DFT results

When barium gallate (BaGa2O4) (#59) (temperature: 300, mass of: Ga, mass: 52.0) is calculated with Boltzmann equation in PET-OMat, on a structure that the potential relaxed and DFT didn't, with Ga's mass set to 52, the orientationally averaged κph at T = 300 K from the BTE with a machine-learned force field and an artificial mass for one element is 3.81 W/m-K, the phonon thermal conductivity κph in the best heat-conducting direction at 300 K with the mass of one atomic species altered (Boltzmann transport, machine learning interatomic potential) is 3.90 W/m-K, the lowest directional κL at 300 K from the phonon Boltzmann transport equation using a machine-learning interatomic potential, with one element's mass modified is 3.65 W/m-K, the κ_lat anisotropy (max/min) at 300 K from the phonon BTE using an ML potential, with mass substitution on one element is 1.07, the isotopically pure κ_lat at 300 K (orientational average, phonon BTE, machine-learned force field, mass substitution on one element) is 3.82 W/m-K and the phonon ⟨Γ/ω⟩ at 300 K (MLIP, BTE, modified mass for one element) is 3.39 %.